Formula; Symmetry; Method; Specific heat (300 K) [kJ/(kg K)]
tetragonal MgZnSn₂As₄; I4̄, tetragonal; r2SCAN+rVV10; 0.299
monoclinic LuWO₄; P2/c, monoclinic; r2SCAN+U; 0.273
InGaSb2; I-42d; r2SCAN+rVV10; 0.225
monoclinic ordered In₀.₁₂₅Ga₀.₈₇₅N; Cm, monoclinic; r2SCAN; 0.402
diamond (C); -; r2SCAN; 0.511
CaNb2O6; Pbcn; r2SCAN; 0.533